Simulation summary

When ScCuO2 (P63/mmc) is measured, a = 3.223, c = 11.413 Å (delafossite, 2H). With r2SCAN meta-GGA, we obtain for 2H-ScCuO2 (P63/mmc) a lattice constant a of 3.225 Å, a lattice constant c of 11.39 Å, a density of 4.546 g/cm³, a mean distance to the nearest neighbour of 1.902 Å, a shortest distance from Sc to its first shell of neighbours of 2.123 Å and a longest distance from Sc to its first shell of neighbours of 2.123 Å. With r2SCAN meta-GGA, we obtain for BiIrSe (P213) a distance to the next valence band of 0.25 eV. With HISS+SOC, we obtain for W5AlN6 (P3m1) a density of states within about 0.4 eV of the Fermi level of 0.402 states/eV per atom. Calculations on Ba2AlBiAs (P21/m) with r2SCAN+rVV10 yield an elastic constant (C46) of -1.8 GPa. With SCAN+rVV10, we obtain for ScInAl2N4 (C2/m) a computed smallest direct gap of 2.474 eV. Calculations on Pb substituting for Sn (site 1 of 2) in Cd3Sn4HgTe8 (C2/m) (1 in 8) with GGA-PBEsol yield a density of states within about 0.4 eV of the Fermi level of 0.310 states/eV per atom. With r2SCAN meta-GGA, we obtain for TlRh(SO4)2 (C2/m) a nearest neighbours (S–O) of 1.45 Å, a nearest neighbours (Rh–O) of 2.02 Å and a nearest neighbours (Tl–O) of 2.97 Å. As measured, LiYMo3O8 (P3m1) has a density of 5.72 g/cm³ (powder). With r2SCAN+U, we obtain for LiYMo3O8 (P3m1) an energy above hull of 83 meV/atom and a density of 5.31 g/cm³.